crystal	symmetry	functional	result
As1 Cl2 Cu3 P2	Fmm2	DFT (PBE)	cell volume (Z = 4) 665.2 Å³
MoPt9	P-6m2	DFT (PBEsol)	cell volume 151.0 Å³; number of atoms in the cell 10
ordered Nb₀.₅Ta₀.₅C	P4/mmm	DFT (PBE)	cell volume (4 atoms) 44.85 Å³
Ca2 Sn1 Te4	Pnma	r2SCAN+rVV10	cell volume (Z = 4) 1042 Å³